DFT results

| Compound | Space group | Functional | Remark | Result |
|---|---|---|---|---|
| orthorhombic GaZn₈Au₄ | Pmm2, #25 | DFT-r2SCAN | - | absorption of a small sphere in water (400 to 700 nm) 14 μm²/μm³; absorption of a small sphere in water (700 to 1350 nm) 2.7 μm²/μm³ |
| MgSnSb2 | I-42d | r²SCAN and r²SCAN+rVV10 | signs depend on the cell's orientation | ions' part of the Pockels coefficient (r63) 0.85 pm/V; ions' part of the Pockels coefficient (r41) 0.82 pm/V |
| monoclinic Bi₂Ca₂O₂Se₃ | C2/m, #12 | DFT-r2SCAN | - | electron density of states mass 0.87 m_e; effective density of conduction states at 300 K 2e+19 per cm³; distance to the next conduction band 1.27 eV; hole mass 0.37 m_e; hole density of states mass 0.48 m_e; effective density of valence states at 300 K 8.3e+18 per cm³ |
| orthorhombic RuTa₃ | Immm, #71 | r²SCAN+SOC | - | density of states within about 0.2 eV of the Fermi level 0.482 states/eV per atom; mean Fermi velocity 5.125 10⁵ m/s; energy relative to the P4/mmm structure 28.75 meV/atom |
| CaScPd2 | P4/mmm | DFT-r2SCAN | - | mean Bader basin volume (Ca) 13.8 Å³; mean Bader basin volume (Sc) 10.8 Å³; mean Bader basin volume (Pd) 27.1 Å³ |
| HfRuIrAl | F-43m | DFT-r2SCAN | - | electrons per atom (filled shells, Al 3p) 2.2; band centre from the valence band top (filled shells, Al 3p) -4.15 eV |
| amorphous Zr83Hf10Al7 oxide | - | r²SCAN+rVV10 | a learned potential made the glass | electronic dielectric constant 4.51; static dielectric constant 21.3 |
| monoclinic NbZr₂Te₄ | C2/m, #12 | r²SCAN+rVV10 | - | field gradient Vzz (Zr) -4.96 ×10²¹ V/m²; field gradient's asymmetry (Zr) 0.10; quadrupole coupling size (Zr) 21.1 MHz; highest NQR line (Zr) 6.32 MHz; field gradient Vzz (Nb) -3.30 ×10²¹ V/m²; field gradient's asymmetry (Nb) 0.96 |